{"formula": "In2BAlAs4", "sg": "R3m", "xc": "r²SCAN", "cell volume V (hexagonal axes) [Å³]": 561.0, "number of atoms in the cell": 24}
{"formula": "Al7Ga2P3As6", "sg": "Cm", "xc": "PET-MAD-S 1.6 (machine-learned potential)", "volume of the unit cell (36 atoms) [Å³]": 794.2}